| Crystal | Theory | Remark | Result | measured |
|---|---|---|---|---|
| Ru(10-10) with a LaCu2(10-11) overlayer | r2SCAN+rVV10 | - | W_sep 3.68 J/m²; shortest interfacial contact distance 2.45 Å; ΔΦ (LaCu2 relative to Ru) -1.63 eV | - |
| La2SiO5(10-1) with a Cs2HgO2(110) overlayer | r2SCAN+rVV10 | - | W_sep 0.645 J/m²; shortest interfacial contact distance 2.29 Å; interface dipole Δ -1.27 eV | - |
| In(101) on Hf-ended HfB2(0001) (aluminium diboride structure) | r2SCAN+rVV10 | - | W_sep 2.96 J/m²; adhesion work (no more than twice the surface energy of the metal) 1.03 J/m²; wetting angle 0 degrees; equilibrium interfacial distance d0 2.49 Å | - |
| AlF3(01-12) with an AuZn(100) overlayer | r2SCAN+rVV10 | this method failed a lab check: work of separation | W_sep 0.64 J/m² | - |
| SrMg2As2(0001) with a NaF(100) overlayer | r2SCAN+rVV10 | - | W_sep 0.486 J/m²; shortest interfacial contact distance 2.03 Å; interface dipole Δ -1.77 eV | - |
| MoSe2(0001) with a SrGa2Te4(010) overlayer | r2SCAN+rVV10 | - | W_sep 0.321 J/m²; shortest interfacial contact distance 3.33 Å; interface dipole Δ -0.276 eV | - |
| Fm-3m YH2(111) on R-3m Sb2Te3(0001) | r2SCAN+rVV10 | this method failed a lab check: work of separation | W_sep 0.876 J/m² | - |
| interface between Sn(100) and C(0001) (graphite structure) | r2SCAN+rVV10 | this method failed its lab check | W_sep 0.41 J/m²; adhesion work (no more than twice the surface energy of the metal) 0.41 J/m²; wetting angle 108 degrees | Sn on C (graphite): work of adhesion 0.07 J/m² (1373 K, liquid metal, wetting angle) |